Simulation summary

Tb<sub>3</sub>InN (Pm-3m), (111) facet, half a layer of N termination above Tb<sub>3</sub>In by r²SCAN → isotropic surface stress f (tensile positive) 0.5 N/m
CaY<sub>5</sub>Se<sub>6</sub> (C2/m), (10-1) facet, CaY<sub>5</sub>Se<sub>6</sub> termination above CaY<sub>5</sub>Se<sub>6</sub> by r²SCAN → isotropic surface stress f (tensile positive) 1.9 N/m
Sc<sub>6</sub>InS<sub>3</sub> (P2<sub>1</sub>/m), (001) facet, half a layer of Sc termination above half a layer of S, half a layer of Sc, half a layer of Sc, half a layer of S, half a layer of Sc and In by r²SCAN → isotropic surface stress f (tensile positive) 0.6 N/m
Pr<sub>3</sub>Mn<sub>4</sub>Sn<sub>4</sub> (Immm), (100) facet, Pr<sub>3</sub>Mn<sub>4</sub>Sn<sub>4</sub> termination above Pr<sub>3</sub>Mn<sub>4</sub>Sn<sub>4</sub> by r²SCAN → isotropic surface stress f (tensile positive) 0.9 N/m
cubic PbTiO3 (Pm-3m), (310) surface, ending in half a plane of O over PbTiO by r²SCAN → isotropic surface stress f (tensile positive) 0.9 N/m